Calculated properties

Mg₁₁Ba₂Tl₂Sb₂F₃₄ (P1̄) was studied in r²SCAN, where its largest principal value of the lattice thermal conductivity tensor at room temperature calculated with the r²SCAN functional equals 1.11 W/m-K.